Computed values

amorphous TiO2, Mo on Ti's site, mean over sites
functional: HSE06 hybrid DFT
remark: this method failed its lab check; a learned potential made the glass
U_eff (q = +1): 0.48 eV
U_eff (q = 0): 0.53 eV

amorphous AlSiO (atomic ratio Al:Si:O = 25:12.5:62.5), Ge incorporated on the Al site, mean over sites
functional: HSE06 hybrid DFT
remark: this method failed its lab check; a learned potential made the glass; HSE06 spreads holes too much in silica
U_eff (q = 0): -0.49 eV

amorphous HfSiO (atomic ratio Hf:Si:O = 16.7:16.7:66.7), F incorporated on the O site, mean over sites
functional: HSE06 hybrid DFT
remark: this method failed its lab check; a learned potential made the glass
U_eff (q = 0): -0.60 eV

amorphous AlO (atomic ratio Al:O = 40:60), Al self-interstitial, mean over sites
functional: HSE06 hybrid DFT
remark: this method failed its lab check; a learned potential made the glass
U_eff (q = +2): -0.41 eV

amorphous GeO (atomic ratio Ge:O = 33.3:66.7), Ir incorporated on the Ge site, mean over sites
functional: HSE06 hybrid DFT
remark: this method failed its lab check; a learned potential made the glass
U_eff (q = 0): 1.55 eV
U_eff (q = -1): 0.84 eV

amorphous InGaZnO4, Sb on In's site, mean over sites
functional: HSE06 hybrid DFT
remark: this method failed its lab check; a learned potential made the glass
U_eff (q = +1): -0.85 eV

amorphous HfO (atomic ratio Hf:O = 33.3:66.7), Ga incorporated on the Hf site, mean over sites
functional: HSE06 hybrid DFT
remark: this method failed its lab check; a learned potential made the glass
U_eff (q = -2): -1.34 eV